Simulation summary

| Crystal | Symmetry | Method | Remark | Result |
|---|---|---|---|---|
| FeGaGe | Fddd, #70 | r²SCAN | - | magnetic moment 1.47 μB/formula unit |
| CoKS2 | R-3m, #166 | r2SCAN+rVV10 | - | magnetic moment 0.00 μB/formula unit |
| FeRu2Ta | Fm-3m, #225 | OFR2 | - | magnetic moment per formula unit 4.62 μB |
| K4Mn3O8 | Pn-3m, #224 | r2SCAN+U | the magnetic order is undecided | magnetic moment per formula unit 3.0 μB |
| vanadium antimonate | Cmmm, #65 | r2SCAN+U | - | magnetic moment 0.00 μB/formula unit |
| MnS3Sr | P63mc, #186 | HSE06 | another spin order may be lower | magnetic moment 3.0 μB/formula unit |
| CaY2O4 | Pnma | PBE0 | - | net magnetic moment 0.00 μB/formula unit |
| CdMn2O3 | Imm2, #44 | r2SCAN+U | - | net magnetic moment 0.00 μB/formula unit |